Compound & Symmetry & System & Method & Result \\
\hline
Ti$_{6}$Ir$_{7}$Ga$_{16}$ & #225 & Ir(4f) photoemission peak, reference: iridium, in space group 225 & r2SCAN meta-GGA & binding energy from the Fermi level 59.99 eV; binding energy shift -0.81 eV; initial state part of the shift -1.15 eV; screening part of the shift 0.33 eV \\
LaY$_{3}$In$_{4}$ & #51 & In(3d) photoemission peak, reference: indium, in space group 139 & r2SCAN meta-GGA & binding energy from the Fermi level 443.50 eV; binding energy shift -0.40 eV; initial state part of the shift -0.32 eV; screening part of the shift -0.08 eV \\
rhombohedral B$_{13}$C$_{2}$ & - & C(1s) photoemission peak, reference: graphite, in space group 194 & r2SCAN meta-GGA & binding energy from the Fermi level 281.09 eV; binding energy shift -3.31 eV; initial state part of the shift -3.18 eV; screening part of the shift -0.13 eV \\
AsTe & #225 & As(3d5/2) photoemission peak & HSE06 hybrid DFT & binding energy from the Fermi level 40.60 eV \\
hexagonal TaB$_{2}$ & - & B(1s) photoemission peak & HSE06 hybrid DFT & binding energy from the Fermi level 189.12 eV \\
MnFeAl$_{2}$ & #123 & Mn(2p3/2) photoemission peak & HSE06 hybrid DFT & binding energy from the Fermi level 637.41 eV \\
Ti$_{2}$ON & #123 & Ti(2p) photoemission peak, reference: titanium, in space group 194 & r2SCAN meta-GGA & binding energy from the Fermi level 454.20 eV; binding energy shift 0.40 eV; initial state part of the shift 1.04 eV; screening part of the shift -0.65 eV \\
ζ′-Au$_{5}$Sn & - & Au(4f) photoemission peak, reference: gold, in space group 225 & r2SCAN meta-GGA & binding energy from the Fermi level 84.10 eV; binding energy shift 0.10 eV; initial state part of the shift 0.07 eV; screening part of the shift 0.03 eV \\